Calculated properties

crystal; space group; theory; result
BaRhPd2Ga4; R-3m; DFT-r2SCAN; "ε″ (interband, 3 eV) 8.2; ε″ (interband, 5 eV) 6.5"
Sc4RhPd2Ag; R-3m; DFT-r2SCAN; "ε″ (interband, 3 eV) 5.6; ε″ (interband, 5 eV) 11"
Au2Bi3; P2_1/m; r2SCAN+rVV10; "ε″ (interband, 3 eV) 11; ε″ (interband, 5 eV) 5.1"
LiPtGa2; Fm-3m; DFT-r2SCAN; "ε″ (interband, 0.5 eV) 30; ε″ (interband, 0.75 eV) 18; ε″ (interband, 1 eV) 15; ε″ (interband, 1.25 eV) 14; ε″ (interband, 1.5 eV) 12; ε″ (interband, 2 eV) 9.2"